Calculations on CaIn2F8 (C2/m) with DFT-r2SCAN yield a bulk modulus of 68 GPa.
Calculations on Zn4Sn3O10 (P-1) with DFT-r2SCAN yield a bulk modulus of 124 GPa.
With SevenNet-l3i5 (machine-learned potential), we obtain for Pb3HgSn2S6 (C2/m) a bulk modulus of 20 GPa.
Calculations on ScHf5N4 (C2/m) with DFT-r2SCAN yield a bulk modulus of 202 GPa.
With DFT-r2SCAN, we obtain for Ca2Ir4InGe3 (P-4m2) a bulk modulus of 141 GPa.
With DFT-r2SCAN, we obtain for BiTiTaO6 (P-31c) a bulk modulus of 155 GPa.
Calculations on SrMg2Al9 (R-3m) with DFT-r2SCAN yield a bulk modulus of 65 GPa.
Calculations on Ba2PtSb2 (C2/m) with r²SCAN+rVV10 yield a bulk modulus of 46 GPa.